ThTi<sub>2</sub>O<sub>6</sub> (thorium titanate) (C2/m, #12), (001) slab / r²SCAN / adsorption energy of whole H2 in r2SCAN -0.14 eV